GGA-PBEsol run on tetragonal yttrium cobalt phosphide Y₂Co₅P₂ [P4/mmm] (remark: another spin order may be lower) finished: magnetic moment = 0.58 μB/formula unit
HSE run on Ca2Al2S5 [C2/c] finished: magnetic moment = 0.00 μB/formula unit
r²SCAN+U run on monoclinic Fe₂Ca₃Si₄O₁₄ [P2₁/c] finished: magnetic moment = 0.00 μB/formula unit
r²SCAN+U run on monoclinic lithium copper mercury fluoride Li₂CuHgF₆ [P2₁/c] finished: magnetic moment = 0.00 μB/formula unit
r²SCAN+rVV10 run on triclinic Ni₂Cs₄Te₅S [P1] finished: magnetic moment = 0.00 μB/formula unit
revPBE run on NiAg [P4/mmm] finished: magnetic moment = 0.31 μB/formula unit
PBEsol+SOC run on trigonal MnMgTeO₆ [P312] (remark: not the ground state) finished: magnetic moment = 3.00 μB/formula unit
r²SCAN+rVV10 run on La8P4S3 [R-3m] finished: magnetic moment = 0.00 μB/formula unit
r²SCAN+U run on KCe2I6 [P-31m] finished: magnetic moment = 0.00 μB/formula unit
HSE run on triclinic Ta₄RuIn₃Bi₈O₂₇F [P1] finished: magnetic moment = 0.00 μB/formula unit
r²SCAN run on orthorhombic barium titanium niobium oxide Ba₄Ti₂Nb₄O₁₃ [Fmm2] finished: magnetic moment = 0.00 μB/formula unit
r²SCAN run on monoclinic cobalt vanadium sulfide CoV₂S₄ [C2/m] finished: magnetic moment = 1.00 μB/formula unit
GGA-PBE run on PaPtP [P63/mmc] finished: magnetic moment = 0.00 μB/formula unit
HSE run on Zn4SeS3 [R3m] finished: magnetic moment = 0.00 μB/formula unit
r²SCAN run on BaSrO2 [P4/mmm] finished: magnetic moment = 0.00 μB/formula unit
GGA-PBEsol run on AgSnCrSe3 [Cmcm] (remark: other calculations of this phase find no net moment) finished: magnetic moment = 3.00 μB/formula unit
GGA-PBEsol run on cubic vanadium nickel silicide V₆NiSi [Pm-3] finished: magnetic moment = 1.02 μB/formula unit
r²SCAN run on Ta8O [I4/mmm] finished: magnetic moment = 0.00 μB/formula unit
r²SCAN+rVV10 run on CdIn2Se4 [P-42m] finished: magnetic moment = 0.00 μB/formula unit
r²SCAN run on rhombohedral Ba₈Sb₁₀O₂₇ [R-3] finished: magnetic moment = 0.00 μB/formula unit
r²SCAN+rVV10 run on orthorhombic indium aluminum arsenide In₂AlAs₃ [C222₁] finished: magnetic moment = 0.00 μB/formula unit
r²SCAN+U run on monoclinic Li₇Co₃O₁₀ [C2/m] finished: magnetic moment = 0.00 μB/formula unit
r²SCAN run on cubic intermetallic TaRe [Pm-3m] finished: magnetic moment = 0.00 μB/formula unit
r²SCAN run on shandite-type Sn₂Co₃S₂ (remark: the magnetic order is undecided) finished: magnetic moment = 1.00 μB/formula unit
r²SCAN run on Fe3GaAs [P-6m2] finished: magnetic moment = 7.42 μB/formula unit
PBE+U run on GdRhZn [Pnma] (remark: other calculations of this phase find no net moment) finished: magnetic moment = 7.13 μB/formula unit
r²SCAN run on spinel zirconium(IV) nitride finished: magnetic moment = 0.00 μB/formula unit
TASK run on ZrVS2Se2 [P2/m] (remark: another spin order may be lower) finished: magnetic moment = 1.04 μB/formula unit
PBE+U run on monoclinic MoVTiHfO₈ [P2] (remark: another spin order may be lower) finished: magnetic moment = 2.63 μB/formula unit
r²SCAN+rVV10 run on monoclinic manganese niobium vanadium oxide Mn₂NbVO₇ [Cm] (remark: another spin order may be lower) finished: magnetic moment = 10.00 μB/formula unit
LAK run on cubic intermetallic NiPd [Pm-3m] (remark: another spin order may be lower) finished: magnetic moment = 1.17 μB/formula unit
r²SCAN+rVV10 run on orthorhombic intermetallic Sr₃Ir₂Sn₂ [Pbcm] finished: magnetic moment = 0.00 μB/formula unit